Calculated properties

SnHfS4 (P2/m) | r2SCAN+D3(BJ)-ATM | mixing enthalpy with respect to P-3m1 HfS2 and P-3m1 SnS2 59.83 meV/atom